{"compound": "intermetallic Ba4PtAg", "space_group": "C2/m", "method": "PET-OMat-S (machine-learned potential)", "conventional cell volume (12 atoms) [Å³]": 597.0, "volume per atom [Å³]": 49.75}
{"compound": "Zr3Mg", "space_group": "Pm-3n", "method": "GGA-PBEsol", "conventional cell volume [Å³]": 175.3, "number of formula units Z": 2, "volume per atom [Å³]": 21.92}
{"compound": "BrNaO6Pd", "space_group": "P312", "method": "GGA-PBEsol", "conventional cell volume (9 atoms) [Å³]": 111.9}
{"compound": "SrMg5Pd2", "space_group": "Immm", "method": "SevenNet-0 (machine-learned potential)", "conventional cell volume (16 atoms) [Å³]": 369.6}
{"compound": "cesium mercury telluride (Cs2Hg2Te3)", "space_group": "C2/m", "method": "r2SCAN meta-GGA", "conventional cell volume (Z = 2) [Å³]": 605.9, "volume per atom [Å³]": 43.28}
{"compound": "intermetallic Mg4Ag3Bi", "space_group": "P4/mmm", "method": "r2SCAN meta-GGA", "conventional cell volume (Z = 1) [Å³]": 161.5}
{"compound": "AgPdTe2", "space_group": "P-3m1", "method": "r2SCAN+rVV10", "conventional cell volume [Å³]": 92.24, "number of formula units Z": 1, "volume per atom [Å³]": 23.06}
{"compound": "stannite Cu2GeHgS4", "method": "HSE06 hybrid DFT", "conventional cell volume [Å³]": 322.9, "number of atoms in the cell": 16}
{"compound": "barium hexafluorophosphate", "space_group": "P1", "method": "r2SCAN+rVV10", "conventional cell volume (Z = 1) [Å³]": 198.2}
{"compound": "intermetallic LaPdAl", "space_group": "P-6m2", "method": "GGA-PBEsol", "conventional cell volume [Å³]": 68.05, "number of formula units Z": 1}
{"compound": "AlGaInO6Sc", "space_group": "R3", "method": "MACE-MPA-0+D3(BJ) (machine-learned potential)", "conventional cell volume (hexagonal axes, Z = 3) [Å³]": 316.2}
{"compound": "Ge2HfSi2Ti", "space_group": "F222", "method": "PET-OMat-S (machine-learned potential)", "conventional cell volume (24 atoms) [Å³]": 388.4, "volume per atom [Å³]": 16.18}
{"compound": "zinc-blende cadmium telluride", "method": "r2SCAN meta-GGA", "conventional cell volume [Å³]": 282.7, "number of atoms in the cell": 8}
{"compound": "ClF6PbRb2", "space_group": "Fm-3m", "method": "r2SCAN meta-GGA", "conventional cell volume (40 atoms) [Å³]": 869.3}
{"compound": "Hg2STe", "space_group": "R3m", "method": "SevenNet-l3i5 (machine-learned potential)", "conventional cell volume (hexagonal axes, 36 atoms) [Å³]": 1148}
{"compound": "AsAu2KO4", "space_group": "I-42m", "method": "DFT-LDA", "conventional cell volume (16 atoms) [Å³]": 229.1}
{"compound": "strontium tin arsenide (SrSn2As2)", "space_group": "R-3m", "method": "r2SCAN+rVV10", "conventional cell volume (hexagonal axes) [Å³]": 412.7, "number of formula units Z": 3}
{"compound": "B3H12NaZn", "space_group": "P2_1/c", "method": "r2SCAN meta-GGA", "conventional cell volume [Å³]": 647.4, "number of atoms in the cell": 68}
{"compound": "zinc-blende SiSn", "method": "GFN1-xTB (tight binding)", "conventional cell volume [Å³]": 219.6, "number of formula units Z": 4, "volume per atom [Å³]": 27.45}
{"compound": "bismuth vanadium oxide (BiVO3)", "space_group": "P2_1/c", "method": "r2SCAN+U", "conventional cell volume [Å³]": 240.4, "number of formula units Z": 4, "volume per atom [Å³]": 12.02}
{"compound": "cesium potassium palladium telluride (CsKPdTe2)", "space_group": "Imm2", "method": "r2SCAN+rVV10", "conventional cell volume [Å³]": 353.3, "number of formula units Z": 2, "volume per atom [Å³]": 35.33}
{"compound": "cesium lanthanum nickel germanide (CsLa3Ni8Ge8)", "space_group": "P2/c", "method": "r2SCAN meta-GGA", "conventional cell volume [Å³]": 764.4, "number of formula units Z": 2}
{"compound": "intermetallic MnCo3", "space_group": "I4/mmm", "method": "r2SCAN meta-GGA", "conventional cell volume [Å³]": 184.2, "number of atoms in the cell": 16}
{"compound": "Al3GaAs2Sb2", "space_group": "C2", "method": "r2SCAN meta-GGA", "conventional cell volume [Å³]": 414.4, "number of formula units Z": 2}